Computed values

P4/nmm SmSF(001) on Fm-3m SnTe(111), fit 2; r2SCAN+rVV10; work of separation: 0.354 J/m2; shortest interfacial contact distance: 3.00 Å; interfacial dipole shift: 0.586 eV
TiAl(101) on WTe2(001); r2SCAN+rVV10; work of separation: 0.967 J/m2; shortest interfacial contact distance: 2.68 Å; contact potential: -0.279 eV